Calculated properties

Within r2SCAN, C36 Cr2Ti (P63/mmc) (remark: metallic, and in good metals electrons carry most of the heat) is found to have a Pugh's ductility index (B/G) of 2.76, a compressional wave velocity of 7.04 km/s, a transverse elastic wave velocity v_t of 3.48 km/s, a mean sound speed of 3.90 km/s, a Debye temp. of 491 K and a κ_ph,min of 1.4 W/(m K).

Within r2SCAN+rVV10, Hf2Si2TaW (Pmn21) (2/2 superlattice) is found to have a reflectance at 589 nm of 53.06 %, a refractive index at a wavelength of 589 nm of 3.664, an Im(ñ) at 589 nm of 3.077, a refractive index at a wavelength of 193 nm of 1.988 and an Im(ñ) at 193 nm of 2.091.

A tin atom occupying a hafnium lattice site (Sn_Hf) in baddeleyite-type hafnia was studied in r2SCAN with HSE06 band edges (remark: further charges may be stable), where its E(0/−2) - E_VBM equals 4.38 eV and its E_CBM - E(0/−2) equals 1.30 eV.

C12H18O2S (P-1) was studied in r2SCAN+rVV10, where its sulfur 3p occupation number per atom equals 4.0 and its S 3p-band center vs. VBM (occupied states) equals -2.23 eV.

Within r2SCAN, GaMnRhZn (F-43m) is found to have a μ_0M_s of 0.80 T and an electron spin polarisation at ε_F of 25 %.

Within TASK, F5MoNa2 (P4/mmm) (remark: not the ground state) is found to have a magnetic moment per atom of 0.38 μ_B/atom.

Within r2SCAN+U, MnSi(BO3)2 (R-3) is found to have a root-mean-square displacement of Mn along one axis at 0 K of 0.043 Å, a root-mean-square displacement of Si along one axis at 0 K of 0.039 Å, a root-mean-square displacement of B along one axis at 0 K of 0.049 Å and a root-mean-square displacement of O along one axis at 0 K of 0.050 Å.

Within r2SCAN, BeI6Zr (Cm) is found to have a V/N of 41.1 Å3/atom.

Within r2SCAN+rVV10, AgO8S2Se (C2/m) (remark: has imaginary modes) is found to have a most negative phonon frequency of -185 cm-1 and a highest lattice vibrational frequency of 1327 cm-1.

Within r2SCAN+rVV10, CdNa3SbSe4 (P21/c) is found to have an energy separation between the two highest valence bands of 0.00 eV.

Within r2SCAN+rVV10 with HSE06 band edges, GaGeTe/GeBi2Te4 bilayer is found to have a conduction-band offset (GaGeTe minus GeBi2Te4) of 0.903 eV.

Within LDA, L12 Co3Nb is found to have a mean density of states in a window of roughly ±0.4 eV centred on E_F of 1.132 states/eV per atom.

Within r2SCAN, InLi2S4Sc (P2/m) is found to have a b-axis hole mass m_h,b of 0.67 m_e, a hole eff. mass (9° from c) of 1.1 m_e and a valence-band hole effective mass at an angle of 9° to the reciprocal axis a* of 1.5 m_e.

CLa6S2Se3 (C2/m) was studied in r2SCAN+rVV10, where its electric field gradient V_zz at C equals 0.12 ×10²¹ V/m², its quadrupole asymmetry parameter for carbon equals 0.70, its electric field gradient V_zz at S equals -0.18 ×10²¹ V/m², its quadrupole asymmetry parameter for sulfur equals 0.51, its absolute value of the nuclear quadrupole coupling constant of sulfur equals 0.304 MHz and its maximum sulfur nuclear quadrupole resonance (NQR) frequency equals 0.158 MHz.

Within r2SCAN+rVV10 with HSE06 band edges, chalcopyrite AgGaTe2(101) with a hexagonal ZnO(11-20) overlayer is found to have a valence-band offset (ZnO minus AgGaTe2) of -2.23 eV and a conduction-band offset (ZnO minus AgGaTe2) of -0.77 eV.

Within HISS, a germanium atom occupying an oxygen lattice site (Ge_O) (site 1 of 2) in orthorhombic SZO (Pnma) (on 1 of 24 sublattice sites) is found to have a theoretical largest gap near E_F of 2.271 eV, a theoretical ε(lowest unoccupied) − ε(highest occupied) of 1.924 eV, a M_tot per cell of 2 μB and a maximum local spin moment of 0.744 μB.